{"formula": "Mg4ScCa3", "sg": "P4/mmm", "xc": "DFT-r2SCAN", "3d-projected local density of states at the Fermi level per eV per calcium atom": 0.79, "3d-projected local density of states at the Fermi level per eV per scandium atom": 1.36}